First-principles data

Sb2Te2Se (space group Cm) by DFT-LDA (remark: doubtful: it includes the strain energy of another functional's geometry) → ΔH_mix relative to Sb2Te3 (R-3m) and Sb2Se3 (R-3m) 10.86 meV atom⁻¹